DFT results

## MoSi$_{6}$W$_{2}$ (space group C222, No. 21), +2% biaxial strain in the (001) plane
CHGNet 0.3.0 (machine-learned potential) results
lowest zone-centre optic mode frequency (negative when imaginary): 39.57 1/cm